DFT results

- Pd₂CuHg [P4/mmm]: r²SCAN cell volume V (4 atoms) 61.24 Å³, volume per atom 15.31 Å³
- dicalcium stannide [P-62m]: r2SCAN+rVV10 cell volume V 287.5 Å³, number of atoms in the cell 9, volume per atom 31.94 Å³
- RuNiSi₄ [R-3m]: GGA-PBEsol unit cell volume (hexagonal axes) 250.1 Å³, number of atoms in the cell 18
- face-centered cubic lead: r2SCAN+rVV10 unit-cell volume (4 atoms) 121.6 Å³
- VCoSi [Pnma]: GGA-PBE volume of the unit cell 144.4 Å³, number of formula units Z 4, volume per atom 12.04 Å³
- barium metatantalate [P-31m]: GGA-PBE conventional cell volume (9 atoms) 144.0 Å³
- Ti6IrNi [Pm-3]: SevenNet-l3i5 (machine-learned potential) volume of the unit cell 124.1 Å³, number of atoms in the cell 8
- Mn2NiAuBi2 [R3m]: PET-OMat-S (machine-learned potential) volume of the unit cell (hexagonal axes, Z = 3) 385.8 Å³
- Li2CaSnTe2Se2 [Fmm2]: TM unit-cell volume 812.5 Å³, number of formula units Z 4, volume per atom 25.39 Å³
- Pt₂Ni₂GeSi₃ [Pm]: PET-OMat-S (machine-learned potential) unit cell volume 112.5 Å³, number of formula units Z 1
- AgCrS2 [C2/m]: GGA-PBEsol cell volume 143.9 Å³, number of formula units Z 2, volume per atom 17.99 Å³
- Ge₃Sc₂Se₃Te₃ [C2/m]: GGA-PBE cell volume (Z = 2) 577.6 Å³, volume per atom 26.25 Å³